crystal, space group, case, method, remark, result
Bi4Se2S, No. 166, 1.5 GPa, HSE06+D3(BJ), -, lowest optical phonon at the zone centre (negative if imaginary) 33.42 cm⁻¹
HgIn4Te3, No. 13, neutral In vacancy, r²SCAN+rVV10, -, change of the net moment by a vacancy 0.00 μB
Cd4HgZnS6, P3m1, -, HSE06, -, lowest optical phonon at the zone centre (negative if imaginary) 24.13 cm⁻¹
TiGeO4, No. 65, -, PBEsol, doubtful: two programs disagree under PBEsol, mean lattice thermal conductivity at 300 K 17.73 W/(m K); mean lattice thermal conductivity at 300 K with a single isotope of each element 18.01 W/(m K)